Calculated properties

CsNa2Au3Bi2 [R-3m]; r2SCAN+rVV10; unit cell volume (hexagonal axes, 24 atoms) 699.4 Å³
intermetallic Ba₂SrAu [Amm2, no. 38]; HSE06; unit cell volume 394.7 Å³; number of formula units Z 2
lead yttrium niobium oxide Pb₂YNbO₆ [Fm3̄m, no. 225]; LDA; unit cell volume 563.8 Å³; number of formula units Z 4
scandium indium bismuth oxide ScInBiO₂ [I4mm, no. 107]; r2SCAN; unit cell volume 183.1 Å³; number of atoms in the cell 10
bismuth niobium vanadium oxide Bi₃NbV₂O₁₂ [P4̄, no. 81]; r2SCAN; unit cell volume (18 atoms) 239.4 Å³; volume per atom 13.30 Å³
TiSnPt2S8 [C2/m]; GFN1-xTB (tight binding) (remark: doubtful: it relaxed to a cell whose proportions differ from the given one's by over 8%); unit cell volume 456.4 Å³; number of atoms in the cell 24
Ti3FeS6 [R-3]; PBEsol; unit cell volume (hexagonal axes, 30 atoms) 464.7 Å³
Ba₃Pt₃Al₂ZnIn₃ [Cm, no. 8]; HSE06; unit cell volume (Z = 2) 646.7 Å³
Hf2SiGe3N8 [C2/m]; PBEsol; unit cell volume 303.9 Å³; number of formula units Z 2
CdAl₂SeTe₃ [P1, no. 1]; HSE06; unit cell volume (Z = 1) 219.3 Å³
RbPtBi [P213]; r2SCAN; unit cell volume 402.2 Å³; number of formula units Z 4
Sr₃Zn₃BiAs₂H₃ [R3, no. 146]; PET-OMat-S (machine-learned potential); unit cell volume (hexagonal axes, Z = 3) 732.2 Å³; volume per atom 20.34 Å³
GaAlSbAs [Pmm2, no. 25]; MACE-MPA-0 (machine-learned potential); unit cell volume 106.2 Å³; number of formula units Z 1
intermetallic SrYHg₂ [Fm3̄m, no. 225]; PBE; unit cell volume (Z = 4) 457.3 Å³
FePtAgNi5 [P4/mmm]; PBEsol; unit cell volume (8 atoms) 95.46 Å³
Ga₃Al₂P₃Sb₂ [Imm2, no. 44]; PBEsol; unit cell volume (20 atoms) 465.7 Å³